Computed values

Task: estimate the r²SCAN result for La3Y7 [C2/m].
Answer: 5d-projected electron count per La site in the occupied bands 2.5, lanthanum 5d band centre (filled states only, Fermi level at zero) -0.98 eV, 4f-projected electron count per La site in the occupied bands 0.1, lanthanum 4f band centre (filled states only, Fermi level at zero) -0.51 eV, 4d-projected electron count per Y site in the occupied bands 1.9 and yttrium 4d band centre (filled states only, Fermi level at zero) -0.87 eV

Task: estimate the r2SCAN+rVV10 result for Y3SnTe2 [C2/c].
Answer: interband imaginary permittivity ε″ at 3 eV 8.4 and interband imaginary permittivity ε″ at 5 eV 7.9

Task: estimate the r2SCAN+rVV10 result for the Ag2MgSiTe4(101) surface [I-42m] (outermost layer half a layer of Mg, subsurface Te, from the bulk band edges).
Answer: surface ionization potential 5.47 eV

Q: What does r²SCAN give for SrPd2Si2 [I4/mmm]?
A: The 298 K rms displacement ⟨u_c²⟩^(1/2) of strontium atoms is 0.082 Å, the rms vibrational amplitude of strontium in a direction perpendicular to c at 298 K is 0.084 Å, the 298 K rms displacement ⟨u_c²⟩^(1/2) of palladium atoms is 0.082 Å, the rms vibrational amplitude of palladium in a direction perpendicular to c at 298 K is 0.098 Å, the 298 K rms displacement ⟨u_c²⟩^(1/2) of silicon atoms is 0.090 Å and the rms vibrational amplitude of silicon in a direction perpendicular to c at 298 K is 0.085 Å.

Q: What does r²SCAN give for YMg2Zn9 [R-3m]?
A: The intraband plasma frequency is 4.78 eV, the rms Fermi velocity ⟨v_F²⟩^(1/2) is 6.44 ×10⁵ m/s, the figure of merit ρ_0λ is 15.0 ×10⁻¹⁶ Ω m², the lowest plasma frequency ω_p is 4.49 eV, the Drude plasma energy (maximum over directions) is 4.91 eV and the ρλ product along the best axis is 13.8 ×10⁻¹⁶ Ω m².

Task: estimate the r²SCAN result for HfCu9In2 [R-3m].
Answer: calculated electronic band gap 0.00 eV

Task: estimate the r2SCAN+rVV10 result for Cu2GeSe3(010) covered by CuCl(110).
Answer: work of separation per unit area 0.644 J/m2, minimum interfacial distance 2.31 Å and interface dipole (ID) -0.244 eV

Task: estimate the HISS result for the (101) surface of ScZrTe [P4/nmm] (10.9 Å film).
Answer: D(E) averaged from about 0.2 eV below to about 0.2 eV above E_F 0.702 states/eV per atom

Q: What does r²SCAN give for TiNi5Si [P4/mmm]?
A: The bulk modulus K is 201 GPa.

Q: What does r²SCAN give for Na2RuO4 [P2_1/c]?
A: The electron m* (∥ b) is 1.4 m0.

Q: What does HSE06 give for GaSb4P2As3 [R3m]?
A: The D(E) averaged from about 0.2 eV below to about 0.2 eV above E_F is 0.065 states/eV per atom.

Task: estimate the r2SCAN+rVV10 result for amorphous In75Ga25 oxide (remark: a learned potential made the glass).
Answer: mass density ρ_m 6.51 g/cm3

Task: estimate the r2SCAN+rVV10 result for Li2TlScCl6 [R-3].
Answer: magnitude of the Cl quadrupole coupling constant 8.24 MHz and highest Cl NQR frequency 4.16 MHz

Task: estimate the r2SCAN+rVV10 result for SnSe(100) [Pnma] covered by SrGa4(101).
Answer: minimum interfacial distance 2.97 Å and interface dipole (ID) -1.33 eV

Q: What does HSE06 give for the Ge-H pair (Ge(Al)–H(i)) in AlN?
A: The transition level ε(+2/0) measured from the VBM is 2.70 eV, the transition level ε(+2/0) measured down from the CBM is 2.90 eV, the transition level ε(0/−2) measured from the VBM is 5.11 eV and the transition level ε(0/−2) measured down from the CBM is 0.49 eV.

Q: What does HSE06 + SOC give for holes in WO3 [Pm-3m]?
A: The Seebeck coefficient α for a doping density of 1e+18/cm³ at 900 K is 848 μV/K, the Seebeck coefficient α for a doping density of 1e+19/cm³ at 900 K is 658 μV/K, the Seebeck coefficient α for a doping density of 1e+20/cm³ at 900 K is 460 μV/K and the Seebeck coefficient α for a doping density of 1e+21/cm³ at 900 K is 262 μV/K.

Task: estimate the r2SCAN+rVV10 result for IrF4 [Cmce].
Answer: electron m* (∥ b) 3.5 m0, electron effective mass m_e* along the a direction 9.5 m0 and effective electron mass in the c direction 14 m0

Q: What does r2SCAN+rVV10 give for C11H14Cl2F4N2OOs [P-1]?
A: The shortest H–O distance is 0.97 Å, the shortest H–C distance is 1.08 Å, the shortest N–C distance is 1.35 Å, the shortest H–F distance is 1.80 Å, the shortest Os–F distance is 1.91 Å and the shortest Os–Cl distance is 2.34 Å.

Task: estimate the LDA result for WNi2 [I4/mmm].
Answer: D(E) averaged from about 0.2 eV below to about 0.2 eV above E_F 0.590 states/eV per atom and average band velocity magnitude at E_F 1.962 10⁵ m/s

Q: What does r²SCAN give for Ag6PbCl8 [R-3]?
A: The ΔE_hull is 31 meV atom⁻¹, the cohesive energy (E_coh) is 2.79 eV/atom, the crystallographic density D_x is 5.25 g/cm3 and the ΔE_f with SOC is -0.738 eV/atom.

Task: estimate the r²SCAN result for HfZr2C3 [C2/m].
Answer: Hf 5d PDOS at E_F (states/eV/Hf atom) 0.070, Zr 4d PDOS at E_F (states/eV/Zr atom) 0.083 and C 2p PDOS at E_F (states/eV/C atom) 0.16

Q: What does r²SCAN give for Ba3AlSb2O9 [P-3m1]?
A: The ρ × λ (worst axis) is 261 ×10⁻¹⁶ Ω m².

Task: estimate the r2SCAN and r2SCAN+rVV10 result for Nb(AsF6)F4 [P-1].
Answer: largest ω_LO among the polar modes 799 cm^-1

Task: estimate the HSE06 result for ZnBe2Te3 [Imm2] (temperature: 300).
Answer: largest eigenvalue of the κ_l tensor at 300 K (HSE06 + BTE) 25.10 W/(m·K), Tr(κ_L)/3 of the isotope-pure crystal at 300 K from the phonon Boltzmann equation with HSE06 23.60 W/(m·K), four-phonon scattering fraction for heat-carrying phonons at 300 K (BTE, HSE06) 8.2 %, thermal-conductivity-weighted median phonon mean free path at 300 K from HSE06 BTE calculations 167.3 nm, κ_ph(300 K) along a from HSE06 Boltzmann transport calculations 18.88 W/(m·K) and κ_lat along the b axis at 300 K from the phonon Boltzmann equation in HSE06 25.10 W/(m·K)